crystal, space group, functional, result
intermetallic Ca₃CuAg, P2₁/m, r²SCAN, plasma energy 3.5 eV; root mean square Fermi speed 0.47 ×10⁶ m/s; states of both spins at Fermi level 0.61 per eV per atom; electron phonon coupling lambda 0.23; transport electron phonon coupling 0.23; phonon energy below which half of the transport coupling lies 9.7 meV
strontium rhodium arsenide SrRh₄As₂, P4₂/mnm, r²SCAN, plasma energy 3.9 eV; root mean square Fermi speed 0.43 ×10⁶ m/s; coupling weighted logarithmic mean phonon energy 16 meV; coupling weighted root mean square phonon energy 18 meV; lambda times mean square phonon energy 110 meV²; phonon energy below which half of lambda lies 17 meV
vanadium gold gallium carbide V₄AuGaC₂, P6̄m2, r²SCAN, plasma energy 3.3 eV; root mean square Fermi speed 0.34 ×10⁶ m/s; states of both spins at Fermi level 0.45 per eV per atom; electron phonon coupling lambda 0.26; transport electron phonon coupling 0.27; phonon energy below which half of the transport coupling lies 31 meV
Sc3P2, Pnma, r²SCAN, plasma energy 2.0 eV; root mean square Fermi speed 0.24 ×10⁶ m/s; coupling weighted logarithmic mean phonon energy 24 meV; coupling weighted root mean square phonon energy 27 meV; lambda times mean square phonon energy 160 meV²; phonon energy below which half of lambda lies 24 meV
yttrium copper silicide YCuSi, P6₃/mmc, r²SCAN, plasma energy 2.8 eV; root mean square Fermi speed 0.35 ×10⁶ m/s; states of both spins at Fermi level 0.46 per eV per atom; electron phonon coupling lambda 0.32; transport electron phonon coupling 0.35; phonon energy below which half of the transport coupling lies 19 meV
intermetallic MgMnPt₆, P4/mmm, GGA-PBEsol, "plasma energy (carriers by spin, majority) 3.8 eV; states at Fermi level (carriers by spin, majority) 0.45 per eV per atom; electron phonon coupling lambda (carriers by spin, majority) 0.34; transport electron phonon coupling (carriers by spin, majority) 0.34; plasma energy (carriers by spin, minority) 3.6 eV; states at Fermi level (carriers by spin, minority) 0.33 per eV per atom"
zirconium zinc carbide Zr₃ZnC, Cmcm, r²SCAN, plasma energy 3.1 eV; root mean square Fermi speed 0.33 ×10⁶ m/s; states of both spins at Fermi level 0.63 per eV per atom; electron phonon coupling lambda 0.47; transport electron phonon coupling 0.56; phonon energy below which half of the transport coupling lies 17 meV
intermetallic Mg₂Cu, Fddd, r²SCAN, plasma energy 5.7 eV; root mean square Fermi speed 0.90 ×10⁶ m/s; states of both spins at Fermi level 0.28 per eV per atom; electron phonon coupling lambda 0.19; transport electron phonon coupling 0.19; phonon energy below which half of the transport coupling lies 18 meV